DFT results

C16H17O2N (space group P21) by r2SCAN+D4 -> net magnetic moment 0.00 μB/formula unit